Simulation summary

Crystal; Symmetry; System; Functional; Remark; Result
GaGeTe; R-3m; Sb on Te's site, in the growth that favours it most; r2SCAN+rVV10 with HSE06 band edges; -; "defect formation energy ΔH_D,q (q = 0, E_F = E_V) 0.62 eV; defect formation energy ΔH_D,q (q = -1, E_F = E_V) 0.64 eV"
Bi4Cu3La3; I-43d, No. 220; point defect Er_La, in the growth that favours it most; r2SCAN+rVV10 with HSE06 band edges; -; defect formation energy ΔH_D,q (q = 0, E_F = E_V) 0.31 eV
K2Zn(H2P2O7)2·2H2O; P-1, No. 2; point defect V_O, site 2i at 0.05 0.21 0.77, in the growth that favours it most; r2SCAN with HSE06 band edges; further charges may be stable; "defect formation energy ΔH_D,q (q = +2, E_F = E_V) -3.89 eV; defect formation energy ΔH_D,q (q = 0, E_F = E_V) 1.68 eV"
Ag2CdSe4Si; I-42m, No. 121; point defect In_Cd, in the growth that favours it most; r2SCAN+rVV10 with HSE06 band edges; further charges may be stable; "defect formation energy ΔH_D,q (q = +1, E_F = E_V) -0.31 eV; defect formation energy ΔH_D,q (q = -1, E_F = E_V) 2.28 eV"
xenotime YPO4; I41/amd; La on Y's site, in the growth that favours it most; r2SCAN with HSE06 band edges; -; "defect formation energy ΔH_D,q (q = 0, E_F = E_V) 0.61 eV; defect formation energy ΔH_D,q (q = -1, E_F = E_V) 8.56 eV"
S3Sb2; C2/m, No. 12; point defect Al_Sb, site 4i at 0.13 0 0.49, in the growth that favours it most; r2SCAN+rVV10 with HSE06 band edges; further charges may be stable; "defect formation energy ΔH_D,q (q = 0, E_F = E_V) 0.75 eV; defect formation energy ΔH_D,q (q = -2, E_F = E_V) 3.73 eV"
Li5O5Ta; C2/m, No. 12; point defect Ti_Ta, in the growth that favours it most; r2SCAN with HSE06 band edges; -; "defect formation energy ΔH_D,q (q = 0, E_F = E_V) 1.36 eV; defect formation energy ΔH_D,q (q = -1, E_F = E_V) 2.45 eV; defect formation energy ΔH_D,q (q = -2, E_F = E_V) 7.77 eV"
cubic SrTiO3; Pm-3m; interstitial O, in the growth that favours it most; r2SCAN with HSE06 band edges; "further charges may be stable; The perfect crystal gains by a distortion that a defect or a carrier set off in another calculation, so it is probably unstable at 0 K, and these numbers are for the undistorted form"; "defect formation energy ΔH_D,q (q = 0, E_F = E_V) 2.72 eV; defect formation energy ΔH_D,q (q = -1, E_F = E_V) 5.15 eV; defect formation energy ΔH_D,q (q = -2, E_F = E_V) 6.97 eV"
Bi4F13K; I-4, No. 82; point defect O_F, site 2c at 0 0.5 0.25, in the growth that favours it most; r2SCAN with HSE06 band edges; further charges may be stable; "defect formation energy ΔH_D,q (q = +3, E_F = E_V) -1.37 eV; defect formation energy ΔH_D,q (q = +2, E_F = E_V) -0.24 eV; defect formation energy ΔH_D,q (q = +1, E_F = E_V) 0.74 eV; defect formation energy ΔH_D,q (q = 0, E_F = E_V) 1.98 eV; defect formation energy ΔH_D,q (q = -1, E_F = E_V) 3.37 eV"
As4CdGeIn2; I-42m, No. 121; point defect Pr_Cd, in the growth that favours it most; r2SCAN+rVV10 with HSE06 band edges; -; "defect formation energy ΔH_D,q (q = +1, E_F = E_V) 1.47 eV; defect formation energy ΔH_D,q (q = 0, E_F = E_V) 1.93 eV"
La2O2Se; P-3m1, No. 164; point defect N_O, in the growth that favours it most; r2SCAN with HSE06 band edges; -; "defect formation energy ΔH_D,q (q = +2, E_F = E_V) 1.01 eV; defect formation energy ΔH_D,q (q = 0, E_F = E_V) 1.15 eV; defect formation energy ΔH_D,q (q = -1, E_F = E_V) 1.98 eV"
Al7N8Y; Cm, No. 8; point defect O_N, site 4b at 0.03 0.27 0.2, in the growth that favours it most; r2SCAN with HSE06 band edges; -; "defect formation energy ΔH_D,q (q = +1, E_F = E_V) -2.37 eV; defect formation energy ΔH_D,q (q = -1, E_F = E_V) 5.89 eV; defect formation energy ΔH_D,q (q = -2, E_F = E_V) 10.82 eV"
GaInO4Zn; R3m, No. 160; point defect Sn_In, in the growth that favours it most; r2SCAN with HSE06 band edges; further charges may be stable; "defect formation energy ΔH_D,q (q = +1, E_F = E_V) -2.81 eV; defect formation energy ΔH_D,q (q = 0, E_F = E_V) 0.17 eV"
monoclinic O2Zr; P21/c, No. 14; point defect B_Zr, in the growth that favours it most; r2SCAN with HSE06 band edges; -; "defect formation energy ΔH_D,q (q = +2, E_F = E_V) 1.56 eV; defect formation energy ΔH_D,q (q = 0, E_F = E_V) 3.04 eV; defect formation energy ΔH_D,q (q = -1, E_F = E_V) 4.08 eV"
As4SiSnZn2; I-4, No. 82; point defect Ni_Sn, in the growth that favours it most; r2SCAN with HSE06 band edges; further charges may be stable; "defect formation energy ΔH_D,q (q = 0, E_F = E_V) 1.80 eV; defect formation energy ΔH_D,q (q = -1, E_F = E_V) 2.08 eV; defect formation energy ΔH_D,q (q = -2, E_F = E_V) 3.02 eV; defect formation energy ΔH_D,q (q = -3, E_F = E_V) 4.72 eV"
CaFe2O4-type Al2MgO4; -; point defect Al_i, in the growth that favours it most; r2SCAN with HSE06 band edges; further charges may be stable; "defect formation energy ΔH_D,q (q = +3, E_F = E_V) -6.27 eV; defect formation energy ΔH_D,q (q = +2, E_F = E_V) -1.53 eV; defect formation energy ΔH_D,q (q = +1, E_F = E_V) 4.36 eV; defect formation energy ΔH_D,q (q = 0, E_F = E_V) 11.46 eV"
Ag2CdS2Se2Sn; Fmm2, No. 42; point defect Al_Sn, in the growth that favours it most; r2SCAN+rVV10 with HSE06 band edges; -; "defect formation energy ΔH_D,q (q = 0, E_F = E_V) 1.06 eV; defect formation energy ΔH_D,q (q = -1, E_F = E_V) 1.11 eV"
C12H10CdN2O8; P2/c, No. 13; point defect V_Cd, in equilibrium with the phases into which the crystal would decompose; r2SCAN+rVV10 with HSE06 band edges; further charges may be stable; defect formation energy ΔH_D,q (q = -2, E_F = E_V) 8.42 eV
AsFSrZn; P4/nmm, No. 129; point defect Co_Zn, in the growth that favours it most; r2SCAN with HSE06 band edges; -; "defect formation energy ΔH_D,q (q = +2, E_F = E_V) 0.72 eV; defect formation energy ΔH_D,q (q = 0, E_F = E_V) 0.38 eV; defect formation energy ΔH_D,q (q = -1, E_F = E_V) 1.17 eV; defect formation energy ΔH_D,q (q = -2, E_F = E_V) 3.21 eV"
Ag2MgGeS4; I-4; Mg vacancy, in the growth that favours it most; r2SCAN with HSE06 band edges; further charges may be stable; "defect formation energy ΔH_D,q (q = +4, E_F = E_V) 1.83 eV; defect formation energy ΔH_D,q (q = +3, E_F = E_V) 1.46 eV; defect formation energy ΔH_D,q (q = +2, E_F = E_V) 0.87 eV; defect formation energy ΔH_D,q (q = +1, E_F = E_V) 1.50 eV; defect formation energy ΔH_D,q (q = 0, E_F = E_V) 1.62 eV; defect formation energy ΔH_D,q (q = -2, E_F = E_V) 3.49 eV"
AlGaS4Sr; P4/nbm, No. 125; point defect V_Ga, in the growth that favours it most; r2SCAN with HSE06 band edges; further charges may be stable; defect formation energy ΔH_D,q (q = -3, E_F = E_V) 9.15 eV
chalcopyrite As2MgSn; I-42d, No. 122; point defect Mg_Sn, in the growth that favours it most; r2SCAN+rVV10 with HSE06 band edges; -; "defect formation energy ΔH_D,q (q = 0, E_F = E_V) 2.38 eV; defect formation energy ΔH_D,q (q = -1, E_F = E_V) 2.44 eV; defect formation energy ΔH_D,q (q = -2, E_F = E_V) 2.84 eV"
GeI2La2; R-3m, No. 166; point defect O_I, in the growth that favours it most; r2SCAN+rVV10 with HSE06 band edges; -; "defect formation energy ΔH_D,q (q = +1, E_F = E_V) 2.21 eV; defect formation energy ΔH_D,q (q = 0, E_F = E_V) 2.07 eV; defect formation energy ΔH_D,q (q = -1, E_F = E_V) 2.12 eV"
O25Ta9V; I-4, No. 82; point defect Vac_V, in the growth that favours it most; r2SCAN with HSE06 band edges; further charges may be stable; "defect formation energy ΔH_D,q (q = +3, E_F = E_V) 0.46 eV; defect formation energy ΔH_D,q (q = +2, E_F = E_V) 1.83 eV; defect formation energy ΔH_D,q (q = +1, E_F = E_V) 4.02 eV; defect formation energy ΔH_D,q (q = 0, E_F = E_V) 6.04 eV; defect formation energy ΔH_D,q (q = -1, E_F = E_V) 8.14 eV; defect formation energy ΔH_D,q (q = -2, E_F = E_V) 10.86 eV"